DFT results

| Crystal | Space group | System | Theory | Remark | Result |
|---|---|---|---|---|---|
| cubic CdS(110)/trigonal BeF2(10-11) junction | - | - | r2SCAN+rVV10 with HSE06 band edges | - | valence band offset of CdS with respect to BeF2 4.72 eV; conduction band offset of CdS with respect to BeF2 -4.23 eV |
| ZnSe1−xOx (x = 0.071) | P63mc | random solid solution | r2SCAN | - | enthalpy of formation -0.87 eV/atom |
| Ga3Al2B3P8 | P222 | - | SG4 | - | theoretical maximum gap around the Fermi energy 0.596 eV; theoretical ε(lowest unoccupied) − ε(highest occupied) 0.596 eV |
| Mg5AuZn2 | I4/mcm | - | r2SCAN | - | dNN(Zn–Zn) 2.46 Å; closest Mg–Zn contact distance 2.75 Å; closest Mg–Au contact distance 2.87 Å |
| Li3AlGa2O6 | C2/m | - | r2SCAN | - | frequency of the lowest Γ-point optical mode (negative values denote imaginary frequencies) 161.5 cm-1; average electronic part of the relative permittivity 3.277; polarization-averaged long-wavelength refractive index 1.810 |
| Na2Cr2US6 | C2/m | - | r2SCAN | has imaginary modes | minimum phonon frequency (negative if imaginary) -77 cm-1 |
| Tl2AgRhF6 | Fm-3m | - | HSE06 | - | theoretical direct band gap 3.25 eV; theoretical band-gap energy (incl. SOC) 3.16 eV; theoretical Eg^dir (with SOC) 3.16 eV |
| K3Zn2F7 | I4/mmm | Zn on K's site, site 4e at 0 0 0.18 | r2SCAN with HSE06 band edges | - | E(+1/-1) - E_VBM 4.60 eV; E_CBM - E(+1/-1) 2.03 eV |
| Sc8PdIn3 | P63mc | - | r2SCAN | - | closest Sc–Pd contact distance 2.61 Å; closest Sc–In contact distance 2.90 Å; dNN(Sc–Sc) 3.15 Å |
| Sc2Ru3Ga3 | Pmmm | - | r2SCAN | - | Ga 4p PDOS per atom integrated over occupied states 2.2; occupied Ga 4p band center relative to the Fermi level -3.48 eV |
| AgTi(SO4)2 | C2/m | - | r2SCAN+U shifted to the HSE06 gap | - | photon energy at which the direct absorption coefficient reaches 1 μm⁻¹ 3.32 eV; theoretical absorption onset energy minus bandgap 0.11 eV; photon energy at which the direct absorption coefficient reaches 10 μm⁻¹ 5.65 eV; direct-transition absorption coefficient α(589 nm) 0.00 per μm; limiting efficiency of a 0.5-micrometre-thick solar cell based on the direct absorption spectrum 0.6 % |
| Sr2Au5Ga3 | Ibam | - | r2SCAN | - | Vzz at the Sr nucleus 0.67 ×10²¹ V/m²; quadrupole asymmetry parameter for strontium 0.77; unsigned quadrupole coupling constant (QCC) of Sr 4.92 MHz; highest zero-field quadrupole resonance frequency of the Sr nuclei 0.779 MHz |